Simulation summary

Ni2Rh (Immm) | r2SCAN + spin-orbit coupling | magnetic anisotropy energy 0.059 meV per magnetic atom | magnetic anisotropy field 2.3 T | magnetic hardness parameter 1.15 | bound on the energy product 149 kJ/m³ | spin magnetisation 0.87 T
Mn3Pt12Sn (P4/mmm) | r2SCAN + spin-orbit coupling | magnetic anisotropy energy 0.35 meV per magnetic atom | magnetic hardness parameter 1.40 | bound on the energy product 89 kJ/m³ | spin magnetisation 0.67 T